Simulation summary

TPSS run on TaHfF6 (Fm-3m) (remark: doubtful: a missing or small moment may come from starting with too little spin, or none) finished: cell volume (32 atoms) = 567.7 Å³, volume per atom = 17.74 Å³
rVV10 run on strontium dithionate (SrS2O6) (R3) finished: cell volume (hexagonal axes, Z = 3) = 506.3 Å³
PBEsol run on potassium thioantimonite (K3SbS3) (R3m) finished: cell volume (hexagonal axes, Z = 3) = 619.8 Å³
r²SCAN run on D022 VAl3 (I4/mmm) finished: cell volume = 115.5 Å³, number of atoms in the cell = 8
r2SCAN+U run on VAl2Li3O6 (C2/m) finished: cell volume = 201.4 Å³, number of atoms in the cell = 24, volume per atom = 8.390 Å³
r²SCAN run on W2Nb2Ta (Cmcm) finished: cell volume (20 atoms) = 340.6 Å³
PET-MAD-S 1.6 (machine-learned potential) run on AgLi2AsS4 (I-42m) finished: cell volume = 333.5 Å³, number of formula units Z = 2
r²SCAN run on Zr2SiN4 (Pbam) finished: cell volume = 147.7 Å³, number of atoms in the cell = 14
PBEsol run on Ba2HgO2Cl2 (C2/m) finished: cell volume = 336.1 Å³, number of atoms in the cell = 14
PBEsol run on CaSrRb2As2 (P-4m2) finished: cell volume = 217.1 Å³, number of formula units Z = 1
HSE06 run on PdMn7 (Im-3m) finished: cell volume (Z = 2) = 272.0 Å³
HSE06 run on Cd4Hg2S3Se3 (P3m1) finished: cell volume = 329.1 Å³, number of formula units Z = 1, volume per atom = 27.43 Å³
r²SCAN run on cubic perovskite thallium manganese chloride (Pm-3m) finished: cell volume = 124.9 Å³, number of atoms in the cell = 5, volume per atom = 24.98 Å³
r²SCAN run on Co4Fe5 (I4/mmm) finished: cell volume = 205.4 Å³, number of atoms in the cell = 18, volume per atom = 11.41 Å³
PET-MAD-S 1.6 (machine-learned potential) run on MgZr3Ru2 (P4/mmm) finished: cell volume = 114.5 Å³, number of atoms in the cell = 6
MACE-MPA-0 (machine-learned potential) run on Al3InN2As2 (P3m1) finished: cell volume = 140.7 Å³, number of atoms in the cell = 8